Within DFT-r2SCAN, F$_{11}$Nb$_2$Pb (Ibam, no. 72) is found to have an occupation n_2p per F atom of 5.5 and an occupied F 2p band centre relative to E$_F$ of -6.69 eV.

SrRh6SiP3 (P-6m2) was studied in DFT-r2SCAN, where its occupation n_4d per Rh atom equals 8.4, its occupied Rh 4d band centre relative to E$_F$ equals -3.20 eV, its occupation n_3p per Si atom equals 2.7, its occupied Si 3p band centre relative to E$_F$ equals -4.96 eV, its occupation n_3p per P atom equals 3.5 and its occupied P 3p band centre relative to E$_F$ equals -4.92 eV.

AlGe$_5$Zr$_3$ (Amm2, no. 38) was studied in DFT-r2SCAN, where its occupation n_4p per Ge atom equals 2.7 and its occupied Ge 4p band centre relative to E$_F$ equals -3.35 eV.

Al$_4$Ir$_5$Mn (P4/mmm, no. 123) was studied in DFT-r2SCAN, where its occupation n_3d per Mn atom equals 5.5, its occupied Mn 3d band centre relative to E$_F$ equals -2.81 eV, its occupation n_5d per Ir atom equals 8.2, its occupied Ir 5d band centre relative to E$_F$ equals -3.71 eV, its occupation n_3p per Al atom equals 2.2 and its occupied Al 3p band centre relative to E$_F$ equals -5.31 eV.

Within DFT-r2SCAN, AlCa$_{14}$Mg (Amm2, no. 38) is found to have an occupation n_3p per Al atom of 3.7 and an occupied Al 3p band centre relative to E$_F$ of -1.10 eV.

CaCu$_4$Rh$_2$ (I4/mmm, no. 139) was studied in DFT-r2SCAN, where its occupation n_4d per Rh atom equals 8.5, its occupied Rh 4d band centre relative to E$_F$ equals -2.63 eV, its occupation n_3d per Cu atom equals 9.8 and its occupied Cu 3d band centre relative to E$_F$ equals -2.87 eV.

Within r2SCAN+U, CdF$_6$Np (Fm$\bar{3}$m, no. 225) is found to have an occupation n_4d per Cd atom of 9.9, a cadmium 4d band centre (filled states only, valence band top at zero) of -6.26 eV, an occupation n_6d per Np atom of 1.1, a neptunium 6d band centre (filled states only, valence band top at zero) of -4.06 eV, an occupation n_5f per Np atom of 3.6 and a neptunium 5f band centre (filled states only, valence band top at zero) of -0.72 eV.

Within r2SCAN+rVV10, Cs3AgPb2Br9 (P-3m1) is found to have an occupation n_6p per Pb atom of 1.5, an occupation n_4p per Br atom of 5.5 and an occupied Br 4p band centre relative to E$_F$ of -2.21 eV.

Cl$_2$HgI$_2$Rb$_2$ (P2$_1$/m, no. 11) was studied in r2SCAN+rVV10, where its occupation n_4p per Rb atom equals 6.0, its rubidium 4p band centre (filled states only, valence band top at zero) equals -9.33 eV, its occupation n_5d per Hg atom equals 10, its mercury 5d band centre (filled states only, valence band top at zero) equals -5.70 eV, its occupation n_5p per I atom equals 5.5 and its iodine 5p band centre (filled states only, valence band top at zero) equals -0.93 eV.

Within DFT-r2SCAN, Ag$_3$STe (P$\bar{1}$, no. 2) is found to have an occupation n_4d per Ag atom of 9.8, an occupied Ag 4d band centre relative to E$_F$ of -4.21 eV, an occupation n_5s per Te atom of 1.9, an occupied Te 5s band centre relative to E$_F$ of -11.44 eV, an occupation n_5p per Te atom of 4.5 and an occupied Te 5p band centre relative to E$_F$ of -2.92 eV.

Bi$_2$SeSn (P2$_1$/m, no. 11) was studied in r2SCAN+rVV10, where its occupation n_5s per Sn atom equals 1.8, its occupied Sn 5s band centre relative to E$_F$ equals -6.55 eV, its occupation n_5p per Sn atom equals 1.8, its occupation n_6s per Bi atom equals 1.9, its occupied Bi 6s band centre relative to E$_F$ equals -10.95 eV and its occupation n_6p per Bi atom equals 3.1.

Cs$_2$F$_6$RbZn (Fm$\bar{3}$m, no. 225) was studied in DFT-r2SCAN, where its occupation n_5p per Cs atom equals 5.9, its occupied Cs 5p band centre relative to E$_F$ equals -5.46 eV, its occupation n_4p per Rb atom equals 5.9, its occupied Rb 4p band centre relative to E$_F$ equals -7.82 eV, its occupation n_3d per Zn atom equals 9.7 and its occupied Zn 3d band centre relative to E$_F$ equals -4.57 eV.

Within DFT-r2SCAN, Ce$_3$N$_8$Pm$_4$Y (R$\bar{3}$m, no. 166) is found to have an occupation n_4d per Y atom of 1.4, an occupied Y 4d band centre relative to E$_F$ of -2.77 eV, an occupation n_2p per N atom of 4.0 and an occupied N 2p band centre relative to E$_F$ of -2.79 eV.

Within DFT-r2SCAN, Ag$_3$Cd$_4$ (Immm, no. 71) is found to have an occupation n_4d per Ag atom of 9.9, an occupied Ag 4d band centre relative to E$_F$ of -5.22 eV, an occupation n_4d per Cd atom of 10 and an occupied Cd 4d band centre relative to E$_F$ of -9.51 eV.

Ba$_8$Pd$_2$Pt$_3$ (C2/m, no. 12) was studied in DFT-r2SCAN, where its occupation n_5p per Ba atom equals 6.0, its occupied Ba 5p band centre relative to E$_F$ equals -14.02 eV, its occupation n_4d per Pd atom equals 9.7, its occupied Pd 4d band centre relative to E$_F$ equals -2.58 eV, its occupation n_5d per Pt atom equals 9.5 and its occupied Pt 5d band centre relative to E$_F$ equals -2.82 eV.

BiLaO$_2$Sc (Cmcm, no. 63) was studied in DFT-r2SCAN, where its occupation n_5d per La atom equals 1.5, its occupied La 5d band centre relative to E$_F$ equals -4.38 eV, its occupation n_4f per La atom equals 0.2, its occupied La 4f band centre relative to E$_F$ equals -3.51 eV, its occupation n_6s per Bi atom equals 1.8 and its occupied Bi 6s band centre relative to E$_F$ equals -10.57 eV.